First-principles data

DFT (r2SCAN) predicts that Mg2S4SeZn3 [I-4m2] has a volume of 21.4 Å³/atom.